Computed values

vdW-DF2 predicts that PtFe5Mn2 [P4mm] has a volume of the unit cell of 103.4 Å³ and a number of atoms in the cell of 8.
HSE06 hybrid DFT predicts that GaB3P3Sb [Cm] has a volume of the unit cell of 241.4 Å³ and a number of atoms in the cell of 16.
r²SCAN+rVV10 predicts that Mn2K2OSe2 [I4/mmm] has a volume of the unit cell (Z = 2) of 295.4 Å³ and a volume per atom of 21.10 Å³.
PET-OMAD-S (machine-learned potential) gives CuPt-ordered Ga2PAs a volume of the unit cell (hexagonal axes) of 256.5 Å³ and a number of formula units Z of 3.